{"compound": "orthorhombic Cu2CdSiTe2Se2", "space_group": "Fmm2", "method": "r2SCAN meta-GGA", "electron-phonon coupling λ with 0.05 holes per atom in r2SCAN": 0.201, "logarithmic mean energy of the phonons that couple with 0.05 holes per atom in r2SCAN [meV]": 9.9, "superconducting temperature by anisotropic theory with 0.05 holes per atom in r2SCAN [K]": 0.0, "superconducting temperature with 0.05 holes per atom in r2SCAN [K]": 0.0}